First-principles data

Compound & Space group & Case & Functional & Remark & Result & experiment \\
\hline
NbZrN₂ & P6̄, No. 174 & - & PET-MAD-S 1.6 (machine-learned potential) & - & softest optical mode frequency at q = 0 (negative if unstable) 197.5 cm⁻¹ & - \\
Ti3SiC2 & P63/mmc & - & DFT-r2SCAN & - & mass density 4.51 g/cm3; signed distance to the hull of all other phases (positive above) -10 meV/atom; cohesion energy 6.58 eV per atom; density of states at the Fermi level 0.36 per eV per atom & density = 4.52 g/cm³ (theoretical (X-ray) density) \\
La2Ni3Ru & R-3m & - & DFT-r2SCAN & - & Im ε_inter at ħω = 0.5 eV 61; Im ε_inter at ħω = 0.75 eV 49; Im ε_inter at ħω = 1 eV 44; Im ε_inter at ħω = 1.25 eV 45; Im ε_inter at ħω = 1.5 eV 42; Im ε_inter at ħω = 2 eV 23 & - \\
TeF4 & P212121 & - & r2SCAN and r2SCAN+rVV10 & signs depend on the cell's orientation & linear EO (Pockels) coefficient r63 0.97 pm/V; linear EO (Pockels) coefficient r52 0.83 pm/V; linear EO (Pockels) coefficient r41 0.64 pm/V & - \\
CdCe₂O₂Se₂ & P4₂/nmc, No. 137 & 300 K & DFT-r2SCAN & - & median vg of heat-carrying phonons along the κ_max direction 1.6 km/s; median lifetime of heat-carrying phonons along the direction of highest thermal conductivity 8.8 ps & - \\
LaCu & Pnma & - & DFT-r2SCAN & - & 5d-projected electron count per La site in the occupied bands 2.4; lanthanum 5d band centre (filled states only, Fermi level at zero) -1.62 eV; 4f-projected electron count per La site in the occupied bands 0.1; lanthanum 4f band centre (filled states only, Fermi level at zero) -1.56 eV; 3d-projected electron count per Cu site in the occupied bands 9.7; copper 3d band centre (filled states only, Fermi level at zero) -3.21 eV & - \\
GaCaGe & Pnma, No. 62 & - & DFT-r2SCAN & - & Im ε_inter at ħω = 3 eV 20; Im ε_inter at ħω = 5 eV 5.7 & - \\
Bi₂BeCs₄ & R3̄m, No. 166 & - & DFT-r2SCAN & - & calculated minimum direct energy gap 1.170 eV & - \\